First-principles data

Fe2 Mo1 Ta4 W1 (space group P4/mmm), superlattice with a 1 + 1 repeat; DFT-LDA (remark: doubtful); E_MAE (easy axis > 0) 0.064 meV per atom; magnetocrystalline anisotropy energy density (positive for an easy axis) 0.689 MJ/m³
Cr1 Pb1 Pt6 (space group P4/mmm); DFT (PBEsol) (remark: doubtful); E_MAE (easy axis > 0) 0.524 meV per atom; magnetocrystalline anisotropy energy density (positive for an easy axis) 5.367 MJ/m³